DFT results

Compound	Symmetry	Theory	Total spin moment [μB/formula unit]
Cs2 Sn4 Zn1	C2	GGA-PBE	0.00